K2CuBr (Cmcm, orthorhombic) by PET-MAD-S 1.6 (machine-learned potential) (remark: without LO-TO splitting) → top zone-centre optical mode 224 cm⁻¹
CuAsTeSe (P21/c, monoclinic), temperature: 600, bands: hse06, carriers: holes, doping: 19 by perturbation theory (r2SCAN) → ε∞ (AMSET input) 13.0
Gd3SbO7 (Cmcm, orthorhombic) by DFT-HSE06 → calculated lowest direct bandgap 4.94 eV
CaCo2Si2 (I4/mmm, tetragonal) by DFT-r2SCAN → interband contribution to ε2 at 3 eV 10, interband contribution to ε2 at 5 eV 5.9
ZnHfF6 (R-3, rhombohedral) by DFT-r2SCAN → unsigned quadrupole coupling constant (QCC) of Hf 108 MHz, highest Hf NQR frequency 23.1 MHz, EFG Vzz (F) 7.45 ×10²¹ V/m², quadrupole asymmetry parameter for fluorine 0.14
BaPbTi3O8 (Cm, monoclinic) by DFT-HSE06 → E_f -2.9 eV per atom
VSb3Se8 (R-3m, rhombohedral) by r2SCAN+rVV10 → second-order elastic constant C11 113 GPa, second-order elastic constant C12 32.7 GPa, second-order elastic constant C13 12.2 GPa, second-order elastic constant C33 32.5 GPa, second-order elastic constant C44 10.2 GPa, second-order elastic constant C14 3.6 GPa
HfTiAuCu (P4mm), Co substituting for Cu, 25% Co by DFT-r2SCAN → lattice constant a 3.290 Å, cell length c 6.138 Å, mean distance between the dopant and its 9 nearest neighbours 2.755 Å, volume change per atom -0.656 %